Computed values

[r²SCAN] La4Al3O10 (No. 139): interband ε_2 at 3 eV = 0.89, interband ε_2 at 5 eV = 0.57
[r²SCAN] Pd9InSn2 (No. 123): interband ε_2 at 0.5 eV = 37, interband ε_2 at 0.75 eV = 26, interband ε_2 at 1 eV = 25, interband ε_2 at 1.25 eV = 44, interband ε_2 at 1.5 eV = 52, interband ε_2 at 2 eV = 31
[r²SCAN] TiV5Sn2 (No. 115): interband ε_2 at 0.5 eV = 47, interband ε_2 at 0.75 eV = 47, interband ε_2 at 1 eV = 37, interband ε_2 at 1.25 eV = 31, interband ε_2 at 1.5 eV = 28, interband ε_2 at 2 eV = 25
[r²SCAN] YAuSi3 (P2/m): interband ε_2 at 3 eV = 19, interband ε_2 at 5 eV = 9.6
[r²SCAN] Nb4VW5 (No. 123): interband ε_2 at 3 eV = 20, interband ε_2 at 5 eV = 25
[r²SCAN] ZrCo2Ga3 (P6/mmm): interband ε_2 at 0.5 eV = 65, interband ε_2 at 0.75 eV = 38, interband ε_2 at 1 eV = 30, interband ε_2 at 1.25 eV = 28, interband ε_2 at 1.5 eV = 28, interband ε_2 at 2 eV = 17
[r²SCAN+U] Mn2Cm2O7 (No. 227): interband ε_2 at 3 eV = 3.5, interband ε_2 at 5 eV = 5.3
[r²SCAN] Pd6AuSn2 (No. 12): interband ε_2 at 3 eV = 8.1, interband ε_2 at 5 eV = 6.3